Within HSE12, FrKBrCl (space group P2/m) is found to have an alloy formation enthalpy from the R-3m parent compounds FrKCl₂ and FrKBr₂ of 7.713 meV atom⁻¹.